Computed values

r2SCAN+rVV10 gives Sr₆As₃F [Cmc2₁, No. 36] a n(As 4s) per atom summed over filled states of 1.8, a centroid of the occupied As 4s PDOS (E_F = 0) of -10.54 eV, a n(As 4p) per atom summed over filled states of 4.9, a centroid of the occupied As 4p PDOS (E_F = 0) of -2.50 eV, a n(F 2p) per atom summed over filled states of 5.8 and a centroid of the occupied F 2p PDOS (E_F = 0) of -7.84 eV. r2SCAN gives niobium vanadium tin carbide (Nb₂V₄Sn₃C₃) [C2/c, No. 15] a Nb-site V_zz of 2.10 ×10²¹ V/m², a Nb quadrupolar asymmetry parameter η_Q of 0.12, an absolute value of eQV_zz/h at the niobium nucleus of 16.3 MHz and a highest ν_NQR(Nb) of 2.71 MHz. r2SCAN+U+rVV10 predicts that Co(H₂SeO₃)₂Cl₂·2H₂O [P2₁/c, No. 14] has a maximum sphere-projected spin moment of 2.61 μ_B and a stabilization energy of the best altermagnetic state over the best competing magnetic state of -1.2 meV per magnetic atom. r2SCAN+rVV10 gives HfSiO₄(110) (I4₁/amd) covered by Na₂Te(110) (Fm3̄m) a W_sep of 0.764 J m-2, a shortest distance across the interface of 2.23 angstrom and an interface dipole of -0.996 eV. PBEsol gives ordered In₀.₈Al₀.₂P [R3m, No. 160] (remark: doubtful) a direction-averaged optical dielectric constant of 10.54 and a polarization-averaged long-wavelength refractive index of 3.247. r2SCAN gives lithium tin iodide (LiSn₂I₅) [C2, No. 5] a minimum optical phonon frequency ω_min at the Γ point (imaginary modes negative) of 29.55 cm^-1. Boltzmann equation in r2SCAN+U gives VSiO₃ [C2/c, No. 15] a fraction of the lattice thermal conductivity from wave-like tunneling at 300 K in r2SCAN with a Hubbard U correction of 1.84 % and a mean relative phonon linewidth at 300 K (r2SCAN+U) of 0.7 %. r2SCAN+rVV10 with HSE06 band edges gives Zn₂SnO₄(100) (Imma) [spinel (110)] covered by RbLaS₂(101̄4) (R3̄m) a valence band lineup (RbLaS₂ measured from Zn₂SnO₄) of 2.16 eV and a conduction band lineup (RbLaS₂ measured from Zn₂SnO₄) of 2.78 eV.